First-principles data

r2SCAN meta-GGA run on monoclinic FePS (P21/c) finished: strongest infrared line = 378 cm-1, strongest infrared line's intensity = 964 km/mol, total infrared intensity = 3014 km/mol, highest polar longitudinal frequency = 508 cm-1
r2SCAN+rVV10 and r2SCAN run on orthorhombic Ge2TeSe (Pmc21) finished: strongest infrared line = 94 cm-1, strongest infrared line's intensity = 984 km/mol, total infrared intensity = 3583 km/mol, highest polar longitudinal frequency = 205 cm-1
r2SCAN meta-GGA run on triclinic Li2Mg2Si4O11 (P-1) finished: strongest infrared line = 987 cm-1, strongest infrared line's intensity = 1503 km/mol, total infrared intensity = 12527 km/mol, highest polar longitudinal frequency = 1176 cm-1
r2SCAN meta-GGA run on olivine-type NaHoGeO4 finished: strongest infrared line = 649 cm-1, strongest infrared line's intensity = 543 km/mol, total infrared intensity = 3957 km/mol, highest polar longitudinal frequency = 859 cm-1
r2SCAN+rVV10 and r2SCAN run on W3Te2Se4 (P-6m2) finished: strongest infrared line = 202 cm-1, strongest infrared line's intensity = 129 km/mol, total infrared intensity = 187 km/mol, highest polar longitudinal frequency = 302 cm-1
r2SCAN meta-GGA run on tetragonal AgInGeS4 (I-4) finished: strongest infrared line = 368 cm-1, strongest infrared line's intensity = 570 km/mol, total infrared intensity = 1913 km/mol, highest polar longitudinal frequency = 403 cm-1
r2SCAN meta-GGA run on zircon-type ScVO4 (I41/amd) finished: strongest infrared line = 788 cm-1, strongest infrared line's intensity = 3383 km/mol, total infrared intensity = 7418 km/mol, highest polar longitudinal frequency = 975 cm-1
r2SCAN and HSE06 run on orthorhombic Y3RuO7 (C2221) finished: strongest infrared line = 395 cm-1, strongest infrared line's intensity = 1976 km/mol, total infrared intensity = 13939 km/mol, highest polar longitudinal frequency = 779 cm-1
r2SCAN meta-GGA run on tetragonal Al2GeSe (I-42d) finished: strongest infrared line = 313 cm-1, strongest infrared line's intensity = 407 km/mol, total infrared intensity = 1394 km/mol, highest polar longitudinal frequency = 414 cm-1
r2SCAN+rVV10 and PBEsol+U run on EuI2 (Pnma) finished: strongest infrared line = 96 cm-1, strongest infrared line's intensity = 55.5 km/mol, total infrared intensity = 181 km/mol, highest polar longitudinal frequency = 128 cm-1
r2SCAN meta-GGA run on rhombohedral SmZnPO (R-3m) finished: strongest infrared line = 283 cm-1, strongest infrared line's intensity = 966 km/mol, total infrared intensity = 3191 km/mol, highest polar longitudinal frequency = 547 cm-1
r2SCAN meta-GGA run on orthorhombic GaF3 (Cmcm) finished: strongest infrared line = 557 cm-1, strongest infrared line's intensity = 193 km/mol, total infrared intensity = 1058 km/mol, highest polar longitudinal frequency = 661 cm-1
r2SCAN meta-GGA run on cubic LiSr2(CN2)I3 (Fd-3m) finished: strongest infrared line = 2027 cm-1, strongest infrared line's intensity = 2877 km/mol, total infrared intensity = 4988 km/mol, highest polar longitudinal frequency = 2041 cm-1
r2SCAN and HSE06 run on triclinic Ho2CuGe4O12 (P-1) finished: strongest infrared line = 760 cm-1, strongest infrared line's intensity = 2063 km/mol, total infrared intensity = 12035 km/mol, highest polar longitudinal frequency = 908 cm-1
r2SCAN+U+rVV10 and HSE06 run on monoclinic C4H8MnN2O6 (C2/c) finished: strongest infrared line = 3341 cm-1, strongest infrared line's intensity = 2653 km/mol, total infrared intensity = 13811 km/mol, highest polar longitudinal frequency = 3381 cm-1
r2SCAN meta-GGA run on GaO (P41212) finished: strongest infrared line = 481 cm-1, strongest infrared line's intensity = 420 km/mol, total infrared intensity = 1259 km/mol, highest polar longitudinal frequency = 774 cm-1